First-principles data

Ce2Te5 in #63; r2SCAN+rVV10; E_hull: 2 meV per atom; E_coh: 4.35 eV atom⁻¹; crystallographic density Dx: 6.96 g/cm3; formation energy E_f calculated with spin–orbit coupling (SOC): -1.313 eV atom⁻¹
AgBiCr2O8 in #164; r2SCAN; E_hull: 53 meV per atom; E_coh: 4.39 eV atom⁻¹; crystallographic density Dx: 4.77 g/cm3; formation energy E_f calculated with spin–orbit coupling (SOC): -1.435 eV atom⁻¹
C16H12N2S4 in P-1; r2SCAN+rVV10; E_hull: 192 meV per atom; E_coh: 5.07 eV atom⁻¹; crystallographic density Dx: 1.57 g/cm3
LaVS3 in #62; r2SCAN; E_hull: 0.0 meV per atom; E_coh: 5.37 eV atom⁻¹; crystallographic density Dx: 4.77 g/cm3
Hg3AsS4Br in P63mc; r2SCAN; E_hull: 8 meV per atom; E_coh: 2.22 eV atom⁻¹; crystallographic density Dx: 6.26 g/cm3; formation energy E_f calculated with spin–orbit coupling (SOC): -0.293 eV atom⁻¹
Li3CeNp2S6 in #12; r2SCAN; E_hull: 30 meV per atom; E_coh: 4.88 eV atom⁻¹; crystallographic density Dx: 5.20 g/cm3
GeH4 in P212121; r2SCAN+rVV10; E_hull: 104 meV per atom; E_coh: 2.58 eV atom⁻¹; crystallographic density Dx: 1.98 g/cm3
Al2O3 in Pnnm; r2SCAN; E_hull: 134 meV per atom; E_coh: 6.32 eV atom⁻¹; crystallographic density Dx: 2.54 g/cm3 [measured: Al2O3 (R-3c): density 3.98 g/cm³ (ceramic, sintered); Al2O3 (phase not stated): cohesive energy 6.3883 eV per atom (atomization enthalpy from thermochemical formation enthalpies)]
RbCrSnO4 in #6; r2SCAN+U; E_hull: 4 meV per atom; crystallographic density Dx: 4.86 g/cm3; formation energy E_f calculated with spin–orbit coupling (SOC): -2.068 eV atom⁻¹
K3BiF8 in #15; r2SCAN; E_hull: 0.0 meV per atom; E_coh: 3.62 eV atom⁻¹; crystallographic density Dx: 3.98 g/cm3; formation energy E_f calculated with spin–orbit coupling (SOC): -2.588 eV atom⁻¹
Pb2VO2F5 in P-1; r2SCAN; E_hull: 0.0 meV per atom; E_coh: 4.66 eV atom⁻¹; crystallographic density Dx: 6.81 g/cm3; formation energy E_f calculated with spin–orbit coupling (SOC): -2.549 eV atom⁻¹
CdCoTeO6 in #163; r2SCAN+U; E_hull: 15 meV per atom; crystallographic density Dx: 6.21 g/cm3; formation energy E_f calculated with spin–orbit coupling (SOC): -1.175 eV atom⁻¹
C12H18Dy2N2NiO20 in P-1; r2SCAN+U+rVV10 (remark: 4f levels left out); E_hull: 108 meV per atom; crystallographic density Dx: 2.59 g/cm3; total moment (4f moments not included): 2 μB per formula unit
LiLa2InS5 in #36; r2SCAN; E_hull: 31 meV per atom; E_coh: 4.83 eV atom⁻¹; crystallographic density Dx: 4.63 g/cm3
KTl2MoF6 in #225; r2SCAN+U; E_hull: 14 meV per atom; crystallographic density Dx: 5.88 g/cm3; formation energy E_f calculated with spin–orbit coupling (SOC): -2.480 eV atom⁻¹ [measured: density 6 g/cm³ (elpasolite, powder)]
TlPuSe2 in P63/mmc; r2SCAN+rVV10; E_hull: 0.0 meV per atom; E_coh: 4.26 eV atom⁻¹; crystallographic density Dx: 8.42 g/cm3; formation energy E_f calculated with spin–orbit coupling (SOC): -1.335 eV atom⁻¹
Na4Ti5O12 in #12; r2SCAN; E_hull: 19 meV per atom; E_coh: 5.91 eV atom⁻¹; crystallographic density Dx: 3.56 g/cm3
Na2Cr2SbS6 in #12; r2SCAN; E_hull: 1 meV per atom; E_coh: 3.67 eV atom⁻¹; crystallographic density Dx: 3.40 g/cm3; formation energy E_f calculated with spin–orbit coupling (SOC): -0.992 eV atom⁻¹
ordered In0.5Al0.5Sb in #122; r2SCAN+rVV10; E_hull: 0.0 meV per atom; E_coh: 3.22 eV atom⁻¹; crystallographic density Dx: 5.05 g/cm3; formation energy E_f calculated with spin–orbit coupling (SOC): -0.221 eV atom⁻¹
CdMn2SnCl8 in #10; r2SCAN+U+rVV10; E_hull: 45 meV per atom; crystallographic density Dx: 3.52 g/cm3; formation energy E_f calculated with spin–orbit coupling (SOC): -1.393 eV atom⁻¹
Rb2Ce2MgS6 in #12; r2SCAN+rVV10; E_hull: 61 meV per atom; E_coh: 4.61 eV atom⁻¹; crystallographic density Dx: 3.48 g/cm3
Tl2Mn2VSe4 in C2/m; r2SCAN; E_hull: 16 meV per atom; E_coh: 3.62 eV atom⁻¹; crystallographic density Dx: 6.70 g/cm3; formation energy E_f calculated with spin–orbit coupling (SOC): -0.768 eV atom⁻¹
Sr2ScRhO5 in Cmc21; r2SCAN; E_hull: 117 meV per atom; E_coh: 5.68 eV atom⁻¹; crystallographic density Dx: 5.55 g/cm3
AgPd(BF4)F2 in P1; r2SCAN; E_hull: 115 meV per atom; E_coh: 4.08 eV atom⁻¹; crystallographic density Dx: 4.50 g/cm3
Cs3Cu2Br5 in Pnma; r2SCAN+rVV10; E_hull: 0.0 meV per atom; E_coh: 3.19 eV atom⁻¹; crystallographic density Dx: 4.44 g/cm3
Fr2RaP2O6 in #166; r2SCAN; E_hull: 10 meV per atom; crystallographic density Dx: 6.16 g/cm3; formation energy E_f calculated with spin–orbit coupling (SOC): -2.543 eV atom⁻¹
Cs2YbIBrCl2 in I4mm; r2SCAN+rVV10; E_hull: 3 meV per atom; E_coh: 3.62 eV atom⁻¹; crystallographic density Dx: 4.46 g/cm3; formation energy E_f calculated with spin–orbit coupling (SOC): -2.260 eV atom⁻¹
Cs2MgSn in #63; r2SCAN; E_hull: 0.0 meV per atom; E_coh: 1.83 eV atom⁻¹; crystallographic density Dx: 3.53 g/cm3; formation energy E_f calculated with spin–orbit coupling (SOC): -0.253 eV atom⁻¹
Rb2NaAsCl6 in #87; r2SCAN+rVV10; E_hull: 21 meV per atom; E_coh: 3.10 eV atom⁻¹; crystallographic density Dx: 2.94 g/cm3
Li4InAsO6 in #5; r2SCAN; E_hull: 89 meV per atom; E_coh: 4.34 eV atom⁻¹; crystallographic density Dx: 4.62 g/cm3
Li2DyYS4 in P2/m; r2SCAN (remark: 4f levels left out); E_hull: 0.0 meV per atom; crystallographic density Dx: 4.01 g/cm3
InGaSb2 in I-42d; r2SCAN+rVV10; E_hull: 5 meV per atom; E_coh: 3.02 eV atom⁻¹; crystallographic density Dx: 5.66 g/cm3; formation energy E_f calculated with spin–orbit coupling (SOC): -0.199 eV atom⁻¹